First-principles data

With the Bethe-Salpeter equation (on r2SCAN's bands), we obtain for CaSiHF₇ [No. 8] (gap: G0W0) a BSE-calculated electron–hole binding energy of the lowest-lying spin-singlet exciton of 1.680 eV, a splitting between the lowest singlet and the lowest bright exciton of 447 meV, an energy of the first non-dark singlet exciton relative to the lowest singlet of 170 meV and a singlet–triplet energy gap ΔEST of 115.7 meV.
Calculations on Lu₄W₃Mo₃O₂₄ [No. 5] with the Bethe-Salpeter equation (on r2SCAN's bands) yield a BSE-calculated electron–hole binding energy of the lowest-lying spin-singlet exciton of 1.185 eV, a splitting between the lowest singlet and the lowest bright exciton of 154 meV, an energy of the first non-dark singlet exciton relative to the lowest singlet of 23 meV, a total oscillator strength of the first bright excitonic transition of 0.13 per nm³, a first bright exciton's oscillator strength in its most strongly absorbed polarisation of 0.4 per nm³ and a singlet–triplet energy gap ΔEST of 358.5 meV.
Calculations on TlSnClF₂ [No. 38] with the Bethe-Salpeter equation (on r2SCAN's bands) yield a BSE-calculated electron–hole binding energy of the lowest-lying spin-singlet exciton of 0.370 eV, a splitting between the lowest singlet and the lowest bright exciton of 0.000 meV and a singlet–triplet energy gap ΔEST of 373.4 meV.
Calculations on BaCdBO₃ [No. 166] with the Bethe-Salpeter equation (on r2SCAN's bands) yield a BSE-calculated electron–hole binding energy of the lowest-lying spin-singlet exciton of 0.793 eV, a splitting between the lowest singlet and the lowest bright exciton of 0.000 meV, an energy of the first non-dark singlet exciton relative to the lowest singlet of 0.000 meV, a total oscillator strength of the first bright excitonic transition of 3.04 per nm³, a first bright exciton's oscillator strength in its most strongly absorbed polarisation of 4.6 per nm³ and a singlet–triplet energy gap ΔEST of 537.5 meV.
Calculations on CaMgNH [No. 156] (gap: G0W0) with the Bethe-Salpeter equation (on r2SCAN's bands) yield a BSE-calculated electron–hole binding energy of the lowest-lying spin-singlet exciton of 0.245 eV, an energy of the first bright exciton relative to the lowest singlet of 0.000 meV, a total oscillator strength of the first bright excitonic transition of 0.70 per nm³ and a first bright exciton's oscillator strength in its most strongly absorbed polarisation of 1.0 per nm³.
Calculations on K2InBr3 [Immm] with the Bethe-Salpeter equation (on r2SCAN's bands) yield a BSE-calculated electron–hole binding energy of the lowest-lying spin-singlet exciton of 0.977 eV, a splitting between the lowest singlet and the lowest bright exciton of 0.000 meV, an energy of the first non-dark singlet exciton relative to the lowest singlet of 0.000 meV, a total oscillator strength of the first bright excitonic transition of 3.46 per nm³, a first bright exciton's oscillator strength in its most strongly absorbed polarisation of 10.4 per nm³ and a singlet–triplet energy gap ΔEST of 550.8 meV.
With the Bethe-Salpeter equation (on r2SCAN's bands), we obtain for monoclinic RbTaO₃ (gap: G0W0) a BSE-calculated electron–hole binding energy of the lowest-lying spin-singlet exciton of 1.293 eV, a splitting between the lowest singlet and the lowest bright exciton of 418 meV, an energy of the first non-dark singlet exciton relative to the lowest singlet of 224 meV, a total oscillator strength of the first bright excitonic transition of 0.58 per nm³, a first bright exciton's oscillator strength in its most strongly absorbed polarisation of 1.7 per nm³ and a singlet–triplet energy gap ΔEST of 135.7 meV.
Calculations on Li₃NbS₄ [No. 121] (gap: HSE06) with the Bethe-Salpeter equation (on r2SCAN's bands) yield a BSE-calculated electron–hole binding energy of the lowest-lying spin-singlet exciton of 1.287 eV, a splitting between the lowest singlet and the lowest bright exciton of 249 meV, a total oscillator strength of the first bright excitonic transition of 0.82 per nm³ and a singlet–triplet energy gap ΔEST of 263.7 meV.
With the Bethe-Salpeter equation (on r2SCAN's bands), we obtain for Rb2Be2O3 [C2/c] (gap: G0W0) a BSE-calculated electron–hole binding energy of the lowest-lying spin-singlet exciton of 1.072 eV, a splitting between the lowest singlet and the lowest bright exciton of 315 meV, an energy of the first non-dark singlet exciton relative to the lowest singlet of 315 meV, a total oscillator strength of the first bright excitonic transition of 0.40 per nm³, a first bright exciton's oscillator strength in its most strongly absorbed polarisation of 1.2 per nm³ and a singlet–triplet energy gap ΔEST of 78.4 meV.
Calculations on Cs₂MgScCl₆ [No. 187] (gap: HSE06) with the Bethe-Salpeter equation (on r2SCAN's bands) yield a BSE-calculated electron–hole binding energy of the lowest-lying spin-singlet exciton of 2.256 eV, a splitting between the lowest singlet and the lowest bright exciton of 1572 meV, a total oscillator strength of the first bright excitonic transition of 0.12 per nm³, a first bright exciton's oscillator strength in its most strongly absorbed polarisation of 0.2 per nm³ and a singlet–triplet energy gap ΔEST of 393.8 meV.
Calculations on KCaH₃ [No. 62] with the Bethe-Salpeter equation (on r2SCAN's bands) yield a BSE-calculated electron–hole binding energy of the lowest-lying spin-singlet exciton of 1.112 eV, a splitting between the lowest singlet and the lowest bright exciton of 223 meV, an energy of the first non-dark singlet exciton relative to the lowest singlet of 88 meV, a total oscillator strength of the first bright excitonic transition of 2.92 per nm³, a first bright exciton's oscillator strength in its most strongly absorbed polarisation of 8.8 per nm³ and a singlet–triplet energy gap ΔEST of 294.0 meV.
With the Bethe-Salpeter equation (on r2SCAN's bands), we obtain for t-BaSnF₄ a BSE-calculated electron–hole binding energy of the lowest-lying spin-singlet exciton of 0.938 eV, a splitting between the lowest singlet and the lowest bright exciton of 0.000 meV, an energy of the first non-dark singlet exciton relative to the lowest singlet of 0.000 meV, a total oscillator strength of the first bright excitonic transition of 6.46 per nm³, a first bright exciton's oscillator strength in its most strongly absorbed polarisation of 9.7 per nm³ and a singlet–triplet energy gap ΔEST of 594.8 meV.